## Sr3SeTeS (C2/m, #12)
r²SCAN+SOC results
remark: doubtful: it includes the strain energy of another functional's geometry
formation energy: -2.25 eV/atom

## RuInLiH6 (P312, #149)
r2SCAN meta-GGA results
formation energy: -0.14 eV/atom